Calculations on Ag4Au3Sn2 (space group C2/m) with DFT-r2SCAN yield a R(450 nm) of 67 %, a R(550 nm) of 74 %, a R(633 nm) of 77 % and a R(650 nm) of 77 %.

Calculations on Ca6Pt5Au (space group Immm) with DFT-r2SCAN yield a R(450 nm) of 60 %, a R(550 nm) of 71 %, a R(633 nm) of 75 % and a R(650 nm) of 75 %.

With DFT-r2SCAN, we obtain for Y2RuRhAl (space group Imm2) a R(450 nm) of 51 %, a R(550 nm) of 47 %, a R(633 nm) of 50 % and a R(650 nm) of 51 %.

Calculations on TaNb3C2As2 (space group P3m1) with DFT-r2SCAN yield a R(450 nm) of 45 %, a R(550 nm) of 52 %, a R(633 nm) of 56 % and a R(650 nm) of 56 %.

With DFT-r2SCAN, we obtain for LaMg2InSn (space group I4mm) a R(450 nm) of 51 %, a R(550 nm) of 53 %, a R(633 nm) of 53 % and a R(650 nm) of 53 %.

With DFT-r2SCAN, we obtain for MgCo2Al3 (space group P4/mmm) a R(450 nm) of 52 %, a R(550 nm) of 54 %, a R(633 nm) of 58 % and a R(650 nm) of 57 %.

With DFT-r2SCAN, we obtain for Ir3In2Sn2 (space group C2/m) a R(450 nm) of 45 %, a R(550 nm) of 49 %, a R(633 nm) of 53 % and a R(650 nm) of 54 %.

With DFT-r2SCAN, we obtain for LaNi2Cu9 (space group I41/amd) a R(450 nm) of 58 %, a R(550 nm) of 59 %, a R(633 nm) of 63 % and a R(650 nm) of 64 %.

Calculations on TaCo4Ir (space group F-43m) with DFT-r2SCAN yield a R(450 nm) of 55 %, a R(550 nm) of 56 %, a R(633 nm) of 54 % and a R(650 nm) of 55 %.

Calculations on Sr2NiP2 (space group C2/m) with DFT-r2SCAN yield a R(450 nm) of 34 %, a R(550 nm) of 35 %, a R(633 nm) of 35 % and a R(650 nm) of 35 %.

With DFT-r2SCAN, we obtain for Fe2Ir (space group Cmcm) a R(450 nm) of 51 %, a R(550 nm) of 52 %, a R(633 nm) of 55 % and a R(650 nm) of 55 %.

Calculations on Ca4AgAuN2 (space group Amm2) with DFT-r2SCAN yield a R(450 nm) of 46 %, a R(550 nm) of 44 %, a R(633 nm) of 43 % and a R(650 nm) of 44 %.

With DFT-r2SCAN, we obtain for Sr2Ca2Mg (space group I4/mmm) a R(450 nm) of 46 %, a R(550 nm) of 57 %, a R(633 nm) of 66 % and a R(650 nm) of 69 %.

With DFT-r2SCAN, we obtain for CmAuAl4Ge2 (space group R-3m) a R(450 nm) of 48 %, a R(550 nm) of 49 %, a R(633 nm) of 48 % and a R(650 nm) of 48 %.

With DFT-r2SCAN, we obtain for WNiIr (space group Imm2) a R(450 nm) of 58 %, a R(550 nm) of 59 %, a R(633 nm) of 61 % and a R(650 nm) of 61 %.

Calculations on LiWPt6 (space group P4/mmm) with DFT-r2SCAN yield a R(450 nm) of 67 %, a R(550 nm) of 64 %, a R(633 nm) of 61 % and a R(650 nm) of 61 %.

With DFT-r2SCAN, we obtain for Sc2NbZn6 (space group P6/mmm) a R(450 nm) of 49 %, a R(550 nm) of 48 %, a R(633 nm) of 50 % and a R(650 nm) of 51 %.

With DFT-r2SCAN, we obtain for SrHfCu10 (space group Pmmm) a R(450 nm) of 53 %, a R(550 nm) of 59 %, a R(633 nm) of 64 % and a R(650 nm) of 67 %.

Calculations on CrMn5Fe2 (space group I4/mmm) with DFT-r2SCAN yield a R(450 nm) of 53 %, a R(550 nm) of 62 %, a R(633 nm) of 62 % and a R(650 nm) of 62 %.

With DFT-r2SCAN, we obtain for YRh2Ir (space group R-3m) a R(450 nm) of 60 %, a R(550 nm) of 60 %, a R(633 nm) of 66 % and a R(650 nm) of 68 %.

Calculations on CaAgAu2 (space group Cmcm) with DFT-r2SCAN yield a R(450 nm) of 69 %, a R(550 nm) of 77 %, a R(633 nm) of 78 % and a R(650 nm) of 78 %.

Calculations on PdPt3Zn (space group P21/m) with DFT-r2SCAN yield a R(450 nm) of 58 %, a R(550 nm) of 63 %, a R(633 nm) of 67 % and a R(650 nm) of 68 %.

Calculations on BaAu5 (space group R32) with DFT-r2SCAN yield a R(450 nm) of 40 %, a R(550 nm) of 51 %, a R(633 nm) of 62 % and a R(650 nm) of 64 %.

Calculations on Mg7Pd2In2 (space group Immm) with DFT-r2SCAN yield a R(450 nm) of 75 %, a R(550 nm) of 68 %, a R(633 nm) of 62 % and a R(650 nm) of 61 %.